Calculations on Sr₃WN₃ (P6₃/m, #176) with r²SCAN yield an electric field gradient Vzz at N of 4.47 ×10²¹ V/m², an EFG asymmetry (N) of 0.86, an unsigned quadrupole coupling constant (QCC) of N of 2.21 MHz and a position of the highest-frequency peak in the nitrogen NQR spectrum of 2.13 MHz. Calculations on holes in BiNbO₄ (bismuth niobate) (P1̄, #2) with r²SCAN + spin-orbit coupling yield an absolute Seebeck coefficient S(T = 300 K) at doping level N = 1e+18 cm⁻³ of 602 μV/K, an absolute Seebeck coefficient S(T = 300 K) at doping level N = 1e+19 cm⁻³ of 404 μV/K, an absolute Seebeck coefficient S(T = 300 K) at doping level N = 1e+20 cm⁻³ of 207 μV/K and an absolute Seebeck coefficient S(T = 300 K) at doping level N = 1e+21 cm⁻³ of 41 μV/K. With r²SCAN, we obtain for LaAu₃Al (P6₃/mmc, #194) an imaginary part of the interband dielectric function at 0.5 eV of 82, an imaginary part of the interband dielectric function at 0.75 eV of 55, an imaginary part of the interband dielectric function at 1 eV of 34, an imaginary part of the interband dielectric function at 1.25 eV of 23, an imaginary part of the interband dielectric function at 1.5 eV of 20 and an imaginary part of the interband dielectric function at 2 eV of 16. With r²SCAN, we obtain for LiBaN (P4₂/mmc, #131) a calculated VBM–CBM gap of 0.00 eV. Calculations on C-type lutetium pyrosilicate (element: O) with r²SCAN, with a core hole yield a mean O 1s BE (with core hole) of 528.76 eV and a span of 1s XPS binding energies over all oxygen sites of 0.86 eV. With r²SCAN+rVV10, we obtain for amorphous Sb–Te–Se (16 at.% Sb, 64 at.% Te and 20 at.% Se) (remark: a learned potential made the glass) a harmonic vibrational heat capacity per unit mass at 500 K of 0.211 kJ/(kg K) and a harmonic vibrational heat capacity per unit mass at 600 K of 0.212 kJ/(kg K). Calculations on MoRh₂Ir (Cmcm, #63) with r²SCAN yield a free-carrier plasma energy without interband screening of 5.11 eV, a minimum unscreened plasma energy over polarizations of 4.75 eV, a lowest volume plasmon energy Ep of 10.43 eV, a solar absorptivity of the opaque material of 33 %, a daylight transmittance of a 10 nm film of 7 % and a spectral width of the hyperbolic regime of 0.00 eV. With r²SCAN, we obtain for FeRh₅Ga₄ (R3̄m, #166) a bulk modulus of 215 GPa. With r²SCAN with HSE06 band edges, we obtain for the Er₃Si₅/CdSe(101̄0) interface (remark: this method failed a lab check: a barrier's change between two contacts on one III–V crystal; this method failed a lab check: a barrier's change between two nitrides or other such compounds on Si or Ge; 4f levels left out) an Ec − EF at the interface of -0.395 eV and an EF − Ev at the interface of 1.81 eV. With r²SCAN+U, we obtain for Cr2F7 (Imma) a ratio of bulk modulus to shear modulus of 1.34, a longitudinal speed of sound of 4.62 km/s, a S-wave velocity VS of 2.83 km/s, a mean sound speed of 3.12 km/s, a Debye temperature of 392 K and an amorphous limit of the lattice thermal conductivity of 1.0 W/m-K. With r²SCAN, we obtain for AgBiS₂ (silver bismuth disulfide) (R3̄m, #166) a hole effective mass mh* in the (001) plane of 0.32 mₑ and a c-axis hole mass mh,c of 0.37 mₑ. With HSE, we obtain for Co3PdGe4 (C2/m) a calculated VBM–CBM gap of 0.00 eV. With r²SCAN, we obtain for Mg₂AgAl₃ (P6₃/mmc, #194) an E_form of -0.08 eV/atom. With r²SCAN+rVV10, we obtain for MgSO4·5H2O (P-1) an elastic stiffness C24 of 1.4 GPa, an elastic stiffness C25 of -4.4 GPa, an elastic stiffness C26 of -6.5 GPa, an elastic stiffness C34 of -5.0 GPa, an elastic stiffness C35 of -4.6 GPa and an elastic stiffness C36 of -1.4 GPa. With LDA, we obtain for SrZnAsH (P3m1, #156) a hole effective mass (harmonic mean over directions) of 0.316 mₑ. With HISS, we obtain for Cu₄LiAl (C2/m, #12) (remark: doubtful: it relaxed to a cell whose proportions differ from the given one's by over 8%) a DOS near EF (about ±0.2 eV) of 0.224 states/eV per atom.